Formula & Symmetry & Method & Result \\
\hline
CuHgF4 & #140 & r2SCAN meta-GGA & unit cell volume (Z = 4) 308.9 Å³ \\
TaNb2Ti2N5 & #156 & DFT (PBEsol) & unit cell volume 102.1 Å³; number of atoms in the cell 10; volume per atom 10.21 Å³ \\
Y2RhAg & #123 & r2SCAN meta-GGA & volume of the conventional unit cell 87.52 Å³; number of formula units Z 1 \\
MoRu2Si & #123 & r2SCAN+SOC & volume of the unit cell 53.68 Å³; number of atoms in the cell 4 \\
ZnAlON & R3m & r2SCAN meta-GGA & unit cell volume (hexagonal axes) 131.4 Å³; number of formula units Z 3 \\
CuAgAl2S3Te & #8 & MACE-MPA-0+D3(BJ) (machine-learned potential) & cell volume V (Z = 2) 340.8 Å³ \\
Ir2PtPd2Ni3Si4 & Pm & DFT (PBE) & cell volume V 159.2 Å³; number of atoms in the cell 12 \\
scheelite CeNbO4 & - & r2SCAN meta-GGA & conventional cell volume 331.2 Å³; number of formula units Z 4 \\